Computed values

WMoSe6 (space group P3m1)
functional: r2SCAN meta-GGA
E_form: 0.09 eV per atom